According to r2SCAN+D3(BJ)-ATM, BP in R-3m has a cell volume V (hexagonal axes, 12 atoms) of 139.3 Å³. According to SevenNet-l3i5+D3(BJ) (machine-learned potential), monoclinic Ca2HfSnO6 in P21/c has a conventional cell volume (20 atoms) of 253.0 Å³. At the r2SCAN level, alpha-Sr2V2O7 in P-1 shows a volume of the unit cell of 639.8 Å³ and a number of atoms in the cell of 44. According to SevenNet-l3i5 (machine-learned potential), cubic RuPdP in F-43m has a volume of the unit cell of 177.9 Å³, a number of atoms in the cell of 12 and a volume per atom of 14.83 Å³. At the r2SCAN+rVV10 level, triclinic C14H14Cl2CuN2 in P-1 shows a unit cell volume of 681.1 Å³, a number of atoms in the cell of 66 and a volume per atom of 10.32 Å³. According to PBEsol, tetragonal ZrTiN2 in P4/mmm has a conventional cell volume of 43.09 Å³, a number of atoms in the cell of 4 and a volume per atom of 10.77 Å³. According to r2SCAN+D3(BJ), rock-salt NaF in Fm-3m has a cell volume V (Z = 4) of 95.96 Å³. According to PBE, triclinic HfGeSi2N4O2 in P1 has a conventional cell volume (Z = 1) of 139.5 Å³. According to PBEsol, tetragonal InTiPt6 in P4/mmm has a volume of the unit cell of 122.8 Å³ and a number of atoms in the cell of 8. At the r2SCAN level, YbBi2S4 in Pnma shows a cell volume V (28 atoms) of 669.2 Å³. According to r2SCAN+rVV10, Ni2AuAgPb4 in P2/m has a unit cell volume of 170.5 Å³ and a number of atoms in the cell of 8. According to PBEsol, tetragonal Rb2MnF4 in I4/mmm has a unit cell volume of 243.8 Å³, a number of formula units Z of 2 and a volume per atom of 17.42 Å³. At the HSE06 level, tetragonal PtIn3 in I4/mmm shows a unit cell volume of 167.8 Å³ and a number of formula units Z of 2. According to r2SCAN+rVV10, tetragonal ZnIn2SnAs4 in I-42m has a unit-cell volume of 424.3 Å³, a number of atoms in the cell of 16 and a volume per atom of 26.52 Å³. According to r2SCAN, FePtGe2 in C2/m has a unit cell volume (16 atoms) of 246.1 Å³. At the r2SCAN level, PdF4 in R-3 shows a unit cell volume (hexagonal axes, 45 atoms) of 581.9 Å³.